DFT results

We ran PET-OMAD-S (machine-learned potential) on TaAl₂B₆ (R3̄m, rhombohedral) (remark: doubtful: the cell and its end members may not have kept one structure) and found that its energy of mixing from AlB2 and TaB2 in the P6/mmm structure is 14.92 meV/atom.